compound	space group	case	method	remark	result
LaAu3Al7	R-3c	-	DFT-r2SCAN	-	formation enthalpy -0.6 eV per atom
Tl3Tb2HoTe6	C2/m	-	r2SCAN+rVV10	-	DOS effective mass m_d* of the conduction band 2.9 m0; N_C (300 K) 1.3e+20 per cm³; splitting between the lowest and second-lowest conduction bands 0.19 eV; effective mass of a hole (m*_h) 0.22 m0; valence-band density-of-states effective mass 0.22 m0; hole effective density of states (Nv) at 300 K 2.5e+18 per cm³
AlCrF6	R-3	(01-12) surface, ending in F over 2 F	r2SCAN+U	-	perpendicular relaxation of the outermost fluorine atoms away from the slab's central plane 0.03 Å
Pd1 Tb1 Tl1	P-62m, hexagonal	-	DFT-r2SCAN	-	dimensionless electron–phonon coupling (EPC) strength λ 0.71; percentage of the electron-phonon coupling constant λ from the three lowest branches 23 %; superconducting transition temperature neglecting 4f magnetic moments 2.5 K; anisotropic-gap critical temperature with the 4f electrons treated as non-magnetic 3.2 K; T_c (McMillan, no 4f moments) 2.7 K; Allen–Dynes T_c neglecting 4f magnetic moments 2.8 K
C17H13FO2	P-1, triclinic	-	r2SCAN+rVV10	-	Pugh's ductility index (B/G) 2.89; longitudinal acoustic velocity 3.66 km/s; S-wave velocity V_S 1.78 km/s; average sound speed v_avg 2.00 km/s; Debye temperature 285 K; amorphous limit of the lattice thermal conductivity 0.92 W/mK
Co1 Mg14 Ni1 O16	Pmmm, orthorhombic	-	DFT-r2SCAN	-	Néel transition temperature 180 K; magnetic ordering temperature in the mean-field approximation 401 K; θ_CW -355 K; energy width of the spin-wave spectrum 124 meV; maximum spin-wave velocity 37 km/s
Al1 Si1 Sr1	P-6m2, hexagonal	-	DFT-r2SCAN	-	energy below which phonons contribute half of the electrical resistivity at 77 K 12 meV
Bi3 Ca2	Immm, orthorhombic	-	r2SCAN-L	-	DOS near E_F (about ±0.2 eV) 0.435 states/eV per atom
D88 Zr5Si3	-	at 600 K	DFT-r2SCAN	-	50% quantile of the κ_L-weighted phonon frequency distribution 75 cm⁻¹; 90% quantile of the κ_L-weighted phonon frequency distribution 209 cm⁻¹
Cd1 Cu2 Ge1 S2 Te2	Fmm2, orthorhombic	+1.5% uniaxial strain along [001], other dimensions held	DFT-PBEsol	-	strain energy 1.175 meV atom⁻¹; applied uniaxial stress (σ > 0 for tension) 1.183 GPa
double perovskite lanthanum zinc titanate	-	Mg atom occupying a La lattice site, in the growth that favours it most	r2SCAN with HSE06 band edges	-	formation energy with the Fermi level at midgap 1.25 eV
ordered CsK0.5Rb0.5Se0.25S0.75	Fmm2, orthorhombic	-	GAM	-	formation enthalpy -0.9 eV per atom
Br6 Cs2 Np1 Rb1	P2_1/c, monoclinic	-	r2SCAN+U	-	energy above the ground-state hull 10 meV atom⁻¹; density ρ 4.05 g/cm3
BiGaRuO6	P42nm	at 300 K	DFT-r2SCAN	-	cubic anharmonic force as a percentage of the harmonic force at classical thermal displacements 13; four-phonon percentage of the total scattering rate of heat-carrying phonons 4; percentage of κ_lat carried by phonon coherences 4
P1 Se1 Y2	Pmmn, orthorhombic	-	DFT-r2SCAN	-	Y 4d partial density of states at the Fermi level per eV per Y atom 0.45; P 3p partial density of states at the Fermi level per eV per P atom 0.051; Se 4p partial density of states at the Fermi level per eV per Se atom 0.054
Cu2 Hg1 O4	I4_1/a, tetragonal	Cu self-interstitial	DFT-HSE06	further charges may be stable	double donor level (2+/1+) above E_v 0.95 eV; double donor level (2+/1+) below E_c 0.66 eV
Al2 O6 Ru1	Pbcn, orthorhombic	-	DFT-r2SCAN	-	net magnetic moment μ 0.2 μ_B/atom
monoclinic indium tantalate	-	Cr atom occupying a Ta lattice site	r2SCAN with HSE06 band edges	further charges may be stable	ZPL (e⁻ capture at q = 0) 2.98 eV; Franck–Condon relaxation energy on electron trapping by the 0 charge state 0.88 eV; average phonon energy for electron capture in charge state 0 74 meV; S (Huang–Rhys, lower bound) for e⁻ capture at q = 0 11.9; classical barrier for electron capture by multiphonon emission at a center of charge 0 1.24 eV; free-to-bound emission peak (radiative electron capture, initial q = 0) 2.10 eV
La1 Mg2 N4 Nb1	Pmn2_1, orthorhombic	at 600 K	DFT-r2SCAN	-	50% quantile of the κ_L-weighted phonon frequency distribution 53 cm⁻¹; 90% quantile of the κ_L-weighted phonon frequency distribution 242 cm⁻¹
3C-SiC	F-43m	B on C's site next to interstitial H	DFT-HSE06	-	association energy for E_F at the VBM (positive = bound) 0.86 eV; association energy for E_F at midgap (positive = bound) 1.68 eV; association energy for E_F at the CBM (positive = bound) 0.71 eV; association energy for neutral pair from neutral constituents (positive = bound) 3.24 eV
Al2 C1 Pd1 Ti3	Fd-3m, cubic	-	DFT-r2SCAN	-	reflectance at 450 nm 45 %; reflectance at 550 nm 46 %; reflectance at 633 nm 54 %; reflectance at 650 nm 55 %
Mn2Rh5Cu	I4/mmm	at 12 GPa	DFT-r2SCAN	not the ground state	calculated energy gap 0.0 eV
C8H8BF2LiN2O4	P2_1/m, monoclinic	conduction-band electrons	HSE06 with spin–orbit coupling	The electrons are so heavy that they may hop rather than move in bands, which the calculation assumes	Seebeck coefficient (1e+18 cm⁻³ doping, 300 K) -756 μV/K; Seebeck coefficient (1e+19 cm⁻³ doping, 300 K) -558 μV/K; Seebeck coefficient (1e+20 cm⁻³ doping, 300 K) -358 μV/K; Seebeck coefficient (1e+21 cm⁻³ doping, 300 K) -151 μV/K
ordered PbGe0.25Sn0.75	P-43m, cubic	-	AM05	-	calculated energy gap 0.0 eV